{"formula": "Na2TlCrBr6", "sg": "R3", "xc": "r2SCAN + spin-orbit coupling", "magnetic anisotropy constant [MJ/m³]": -0.0098, "magnetic anisotropy energy [meV per magnetic atom]": -0.018, "spin magnetisation [T]": 0.12}